## La$_{3}$Mg$_{7}$Sn$_{4}$ (space group C2/m)
DFT-r2SCAN results
real part of the dielectric constant at a wavelength of 633 nm: 1.8
ε$_{2}$ at 633 nm: 22

## Bi2Ga4O9 (space group Pbam)
DFT-PBEsol results
formation energy from the elements: -1.72 eV per atom

## ordered Sn$_{0.4}$Si$_{0.2}$Ge$_{0.4}$ (space group R3m)
BEEF-vdW results
formation energy from the elements: 0.09 eV per atom

## LuNbO$_{4}$ (space group P2/c), Nb self-interstitial
DFT-HSE06 results
ε(2+/1+) − E$_{v}$: 3.14 eV
E$_{c}$ − ε(2+/1+): 1.83 eV
ε(1+/0) − E$_{v}$: 3.75 eV
E$_{c}$ − ε(1+/0): 1.22 eV
ε(0/1−) − E$_{v}$: 4.22 eV
E$_{c}$ − ε(0/1−): 0.75 eV

## In$_{4}$Se$_{3}$ (space group R$\bar{3}$m)
DFT-PBEsol results
bulk modulus K: 44 GPa

## Ca2Cu(PO4)2 (space group C2/m)
DFT-r2SCAN results
E above hull: 7 meV/atom
E$_{coh}$ per atom: 5.54 eV per atom
volumetric mass density: 3.33 g/cm3

## Ca$_{2}$NiAu$_{3}$Al$_{4}$ (space group P$\bar{4}$m2)
DFT-r2SCAN results
L*: 82
CIELAB a*: 2
CIE b*: 0.00
C* (CIELAB color): 2

## Mg3Sn2O7 (space group Cmc21)
DFT-HSE06 results
electron complexity factor (HSE06): 1
minimum eigenvalue of the electron effective mass tensor at the HSE06 level: 0.32 mₑ
largest principal electron effective mass (HSE06): 0.34 mₑ
minimum vertical separation between the two lowest conduction bands near the CBM (HSE06): 2.19 eV
assured N$_{v}$*K* for electrons (HSE06): 1
assured electron DOS mass m$_{de}$ calculated with the HSE06 hybrid functional: 0.32 mₑ

## Fe$_{3}$Co$_{2}$Pt$_{6}$Ni (space group Amm2), under 3 GPa
DFT-PBEsol results
density of states within about 0.4 eV of the Fermi energy: 1.018 states/eV per atom
spin polarization P close to the Fermi level: -39.26 %
max. atomic spin moment m$_{s}$: 2.928 μB

## α-Ga4GeO8 (space group C2/m), Ge 3d core level, reference: germanium, in space group 227
DFT-r2SCAN results
binding energy E$_{B}$ (E$_{VBM}$ = 0): 29.03 eV
binding energy shift ΔE$_{B}$: -0.33 eV
ΔBE (initial-state contribution): -1.36 eV
screening contribution to the core-level shift: 1.03 eV

## CsRb$_{2}$Ge$_{2}$Br$_{7}$ (space group C2/m)
r2SCAN+rVV10 results
n-type DOS effective mass: 0.61 mₑ
N$_{C}$ (300 K): 1.2e+19 per cm³
ΔE to next CB: 0.00 eV
m$_{h}$: 0.18 mₑ
m$_{h}$* (DOS): 0.47 mₑ
effective density of states at the valence band edge at 300 K: 8e+18 per cm³

## CeHCl5 (space group C2/c)
r2SCAN+rVV10 results
mean atoms-in-molecules (AIM) charge on Ce: 2.21 e
mean atoms-in-molecules (AIM) charge on H: 0.43 e
mean atoms-in-molecules (AIM) charge on Cl: -0.53 e